Simulation summary

compound, space group, method, remark, formation energy [eV/atom], experiment
Nd5AlTe4, I4/m, r²SCAN+rVV10, -, -1.5, -
Y2FeIn, P4/mmm, r2SCAN meta-GGA, -, -0.2, -
MgSc16Ge7Se32, P-43m, HSEsol, -, -1.4, -
hexagonal UCoGa, P-62m, r2SCAN meta-GGA, -, -0.3, -
Sr2MnFeO6, Fm-3m, r²SCAN+U, -, -2.4, -
tetragonal Ba5Nd8Mn4O21, I4/m, r²SCAN+U, -, -3.2, -
C10H12CuN8O, P-1, r²SCAN+rVV10, -, 0.0, -
La2Zn5Al, Cmcm, r2SCAN meta-GGA, -, -0.4, -
trigonal NiNb6S8, P-3, r²SCAN+rVV10, -, -1.0, -
Ta2PtSe4S2, C2/m, r²SCAN+rVV10, -, -0.9, -
hexagonal BaMg5, P6/mmm, r2SCAN meta-GGA, -, -0.1, -
tetragonal InGa3Sb4, I-42m, r2SCAN meta-GGA, -, -0.2, -
tetragonal SnPb2CGe2, I-4m2, HSE06 hybrid DFT, -, 0.7, -
tetragonal iron diantimonide, I4/mcm, r2SCAN meta-GGA, -, 0.2, FeSb2 (Pnnm): formation enthalpy -15.1 kJ/mol (298 K)
tetragonal Na2NpF8, I4/mmm, r²SCAN+U, -, -3.1, -
rhombohedral barium tetrafluorostannate, R-3m, r2SCAN meta-GGA, -, -3.2, -
monoclinic Re3Ni7, C2/m, r2SCAN meta-GGA, -, 0.1, -
hexagonal Zr7Pt3, P63mc, r2SCAN meta-GGA, -, -0.7, -
rhombohedral Mg3Zn2S5, R-3m, MACE-MPA-0 (machine-learned potential), -, -1.0, -
monoclinic WMoS4, Cm, HSE06+D3(BJ), doubtful: it includes the strain energy of another functional's geometry, -1.0, -
trigonal Tl4As2O7, P-3m1, r2SCAN meta-GGA, -, -1.2, -
trigonal CoNiAlSi2, P3m1, r2SCAN meta-GGA, -, -0.5, -
triclinic CaCoIr3Sn2Sb10, P1, r2SCAN meta-GGA, -, -0.4, -
YCuTe2, P2/m, HSE06 hybrid DFT, -, -1.1, -
monoclinic In5P3As2, C2, HSE06 hybrid DFT, -, -0.3, -
VCr2C2, Cmcm, r2SCAN meta-GGA, -, -0.2, -
AgZnF5, P-1, r2SCAN meta-GGA, -, -1.7, -
triclinic C18H8Cl2F3N5O2, P-1, r²SCAN+rVV10, -, -0.1, -
monoclinic Ba3Rh6Zn2Cd, C2/m, r2SCAN meta-GGA, -, -0.3, -
triclinic KSe2Br4, P1, r²SCAN+rVV10, -, -0.6, -
monoclinic potassium pyrovanadate, C2/m, r2SCAN meta-GGA, -, -2.5, -
rhombohedral In4TeSeS2, R3m, PBEsol+D3(BJ), doubtful: it includes the strain energy of another functional's geometry, -0.4, -